{"formula": "MnMgBa2O6", "sg": "Fm-3m", "xc": "DFT (PBEsol)", "average DOS within approximately ±0.2 eV of the Fermi level [states/eV per atom]": 0.543, "spin polarization P close to the Fermi level [%]": 87.79, "largest on-site spin moment [μB]": 1.157}
{"formula": "chalcopyrite GaAgS2", "sg": "I-42d", "xc": "r2SCAN meta-GGA", "E above hull [meV atom⁻¹]": 0.0, "E_coh per atom [eV per atom]": 3.54, "density ρ [g cm⁻³]": 4.66, "experiment": "density = 4.72 g/cm³ (chalcopyrite, X-ray)"}
{"formula": "Co3Si", "sg": "P63/mmc", "case": "(10-11)-oriented surface, top layer CoSi, then 2 Co", "xc": "r2SCAN meta-GGA", "E_vac − EF [eV]": 4.72}
{"formula": "TaC", "sg": "P-62m", "xc": "HSE06 hybrid DFT", "heat of formation [eV per atom]": -0.19, "experiment": "TaC (face-centred cubic, Fm-3m): formation enthalpy = -144.8 kJ/mol"}
{"formula": "ZnKFr2F6", "sg": "Fm-3m", "xc": "r2SCAN meta-GGA", "interband contribution to ε2 at 0.5 eV": 0.00, "interband contribution to ε2 at 0.75 eV": 0.38, "interband contribution to ε2 at 1 eV": 1.1, "interband contribution to ε2 at 1.25 eV": 0.74, "interband contribution to ε2 at 1.5 eV": 0.31, "interband contribution to ε2 at 2 eV": 0.02}
{"formula": "Sn2K2Si2O7", "sg": "P-3m1", "case": "T/K = 300", "xc": "r2SCAN meta-GGA", "median heat-carrier speed in the most thermally conductive direction [km/s]": 2.3, "median lifetime of phonons carrying heat along the best-conducting direction [ps]": 7.5}
{"formula": "CuSrTeF", "sg": "P4/nmm", "case": "(101)-oriented surface, top layer Te, then CuF, from the bulk band edges", "xc": "r2SCAN meta-GGA", "surface IP [eV]": 4.34}
{"formula": "Al2GaPtSr", "sg": "I4mm", "xc": "r2SCAN meta-GGA", "B0 [GPa]": 82}
{"formula": "PtIrBa2Ge", "sg": "P4/nmm", "xc": "r2SCAN meta-GGA", "B0 [GPa]": 52}
{"formula": "Mn2WVTa4", "sg": "P4/mmm", "case": "superlattice period 1 + 1", "xc": "revTPSS", "average DOS within approximately ±0.4 eV of the Fermi level [states/eV per atom]": 0.716}
{"formula": "V2Sr2O7", "sg": "C2/m", "xc": "HSE06 hybrid DFT", "CBM effective mass [m₀]": 2.06}
{"formula": "SnNiPd2", "sg": "Fm-3m", "xc": "SevenNet-0 (machine-learned potential)", "min. optical phonon freq. at Γ (imag. as negative) [1/cm]": 93.56}